DFT results

Al₂WMo (space group C2/m, No. 12) by DFT (PBEsol) → unit cell volume 120.1 Å³, number of formula units Z 2
MgZrPdZn (space group F4̄3m, No. 216) by HSE06 hybrid DFT → unit cell volume (16 atoms) 277.9 Å³, volume per atom 17.37 Å³
AgSn₂ (space group P6/mmm, No. 191) by r2SCAN meta-GGA → unit cell volume 72.49 Å³, number of atoms in the cell 3, volume per atom 24.16 Å³
Mg₈S₅Se₃ (space group P3m1, No. 156) by PBE+D3(BJ) → unit cell volume 376.1 Å³, number of formula units Z 1
BaCdPF (space group R3̄m, No. 166) by r2SCAN meta-GGA → unit cell volume (hexagonal axes) 565.0 Å³, number of atoms in the cell 24
gahnite (zinc aluminate) by DFT (PBEsol) → unit cell volume 531.0 Å³, number of formula units Z 8, volume per atom 9.481 Å³
TeS2 (space group R-3m) by HSE06+D3 → unit cell volume (hexagonal axes) 211.4 Å³, number of formula units Z 3, volume per atom 23.49 Å³
copper germanium sulfide (space group Cmc2₁, No. 36) by HSE06 hybrid DFT → unit cell volume (Z = 4) 448.3 Å³
CaRu2P2 (space group I4/mmm) by r2SCAN meta-GGA → unit cell volume 162.2 Å³, number of formula units Z 2
lanthanum lutetium oxide (space group P3m1, No. 156) by r2SCAN meta-GGA → unit cell volume (5 atoms) 73.02 Å³, volume per atom 14.60 Å³
NbTa2O6 (space group P-3m1) by CHGNet 0.3.0 (machine-learned potential) → unit cell volume (9 atoms) 95.13 Å³
BaCaAu2 (space group P4/mmm) by DFT (PBEsol) → unit cell volume 104.6 Å³, number of formula units Z 1, volume per atom 26.15 Å³
Pt₈Zr (space group I4/mmm, No. 139) by r2SCAN+SOC → unit cell volume (Z = 2) 282.8 Å³, volume per atom 15.71 Å³
AgPu(PO₄)₂ (space group P1̄, No. 2) by r2SCAN+U → unit cell volume 176.2 Å³, number of atoms in the cell 12
K₂RaTa₂O₇ (space group I4/mmm, No. 139) by r2SCAN meta-GGA → unit cell volume 359.0 Å³, number of atoms in the cell 24
V₃Co₃Ni₂Pt₄ (space group I4̄m2, No. 119) by r2SCAN meta-GGA → unit cell volume (Z = 2) 308.4 Å³
SrCuZn₂Sn (space group Imm2, No. 44) by N12 → unit cell volume 206.4 Å³, number of atoms in the cell 10, volume per atom 20.64 Å³
ordered Mg₂Si₀.₅Ge₀.₅O₄ (space group F4̄3m, No. 216) by r2SCAN meta-GGA → unit cell volume 542.8 Å³, number of atoms in the cell 56
Y₂Rh₃Al (space group R3̄m, No. 166) by r2SCAN meta-GGA → unit cell volume (hexagonal axes) 319.7 Å³, number of formula units Z 3
Mg₂SiGeSb₄ (space group I4̄, No. 82) by r2SCAN+rVV10 → unit cell volume 487.4 Å³, number of formula units Z 2, volume per atom 30.46 Å³
MgAg2SnTe3Se (space group Ama2) by DFT (PBEsol) → unit cell volume 995.8 Å³, number of formula units Z 4, volume per atom 31.12 Å³
Y₄C₃ (space group I4̄3d, No. 220) by DFT (PBEsol) → unit cell volume (28 atoms) 471.2 Å³
fcc nickel by DFT-LDA → unit cell volume 40.16 Å³, number of atoms in the cell 4
Zn₆Se₂STe₃ (space group P31m, No. 157) by PET-MAD-S 1.6 (machine-learned potential) → unit cell volume 300.6 Å³, number of formula units Z 1
Ag₂Ga₂SeTe₃ (space group Fmm2, No. 42) by DFT (PBEsol) → unit cell volume 768.8 Å³, number of formula units Z 4, volume per atom 24.03 Å³
thallium arsenic selenide (space group R3m, No. 160) by PET-MAD-S 1.6 (machine-learned potential) → unit cell volume (hexagonal axes) 640.1 Å³, number of atoms in the cell 21
Ce₆BeO₁₂ (space group R3̄, No. 148) by DFT (PBEsol) → unit cell volume (hexagonal axes) 786.0 Å³, number of formula units Z 3
La₆GeP₄ (space group Cmcm, No. 63) by r2SCAN+rVV10 → unit cell volume 1283 Å³, number of formula units Z 4, volume per atom 29.17 Å³
Ba₃La₄O₉ (space group R3, No. 146) by DFT (PBEsol) → unit cell volume (hexagonal axes) 922.9 Å³, number of formula units Z 3
LaPd2As2 (space group I4/mmm) by PBE+D3 → unit cell volume (10 atoms) 190.8 Å³
epsilon-zirconium dihydride (space group I4/mmm, No. 139) by PET-OMat-S (machine-learned potential) → unit cell volume 54.92 Å³, number of atoms in the cell 6
Bi₄PO₄Cl (space group C2/m, No. 12) by DFT (PBE) → unit cell volume (20 atoms) 390.1 Å³, volume per atom 19.51 Å³